First-principles data

PBEsol+DMFT gives Co7Ag (Fm-3m, No. 225) (lattice parameters set to Co7Cu values) a coefficient of the T-linear term in the electronic heat capacity of 166.40 mJ/(mol K²).

r2SCAN gives RhAsO4 (I41md, No. 109) a S_vib at 50 K of 3.0 J/(mol K), a S_vib at 100 K of 17.4 J/(mol K), a S_vib at 200 K of 57.0 J/(mol K), a S_vib at 298 K of 93.6 J/(mol K), a S_vib at 600 K of 178.8 J/(mol K) and a S_vib at 1000 K of 250.2 J/(mol K).